CeCo4B [P6/mmm] by r²SCAN -> net magnetic moment 3.2 μB per formula unit